Computed values

CsCl-type iron monosilicide, isolated Al solute atom
functional: DFT (r2SCAN)
heat of solution of Al: -1.07 eV
heat of solution of Al at saturation: -0.28 eV
change of volume by one atom of Al: 1.0 Å³